We ran r²SCAN on Na₃Y₃NpS₈ (space group No. 166) and found that its formation energy relative to the convex hull is 14 meV atom⁻¹, its cohesive energy per atom is 4.99 eV per atom, its crystal density is 3.77 g/cm³ and its spin-orbit-corrected formation energy per atom is -2.079 eV per atom. When Y2Se2S (space group Immm) is calculated with r²SCAN, the mean atomic volume is 27.9 Å^3/atom. When Fe2Rh3 (space group I4/mmm) is calculated with r²SCAN, the Fe 3d partial density of states at the Fermi level per eV per Fe atom is 0.13 and the Rh 4d partial density of states at the Fermi level per eV per Rh atom is 0.25. When Rb₃TlTe₂ (space group No. 72) is calculated with HSE, the calculated band gap Eg is 1.65 eV. We ran r²SCAN on a boron–germanium defect pair (B_C–Ge_Si) in 4H-silicon carbide and found that its minimum computed energy of the pair at 3.61 Å relative to the pair at its shortest separation (total charge -1) is 0.15 eV. When CrU₂S₆ (space group No. 14) is calculated with r²SCAN, the magnitude of ms(Cr) with SOC is 2.57 μB, the magnitude of ms(U) with SOC is 1.53 μB and the total spin magnetic moment with spin-orbit coupling is 5.77 μB per formula unit. When AgGa₆Al (space group No. 2) is calculated with r²SCAN, the worst-axis resistivity scaling figure of merit ρ0 × λ is 14.8 ×10⁻¹⁶ Ω m². When CsTaSe₃ (space group No. 186) is calculated with r2SCAN+rVV10, the main component Vzz of the EFG tensor at Cs is 3.47 ×10²¹ V/m², the electric field gradient asymmetry η at the cesium nucleus is 0.00, the Cs quadrupolar coupling constant CQ (absolute value) is 0.288 MHz, the highest Cs NQR frequency is 0.062 MHz, the main component Vzz of the EFG tensor at Ta is -6.95 ×10²¹ V/m² and the electric field gradient asymmetry η at the tantalum nucleus is 0.00.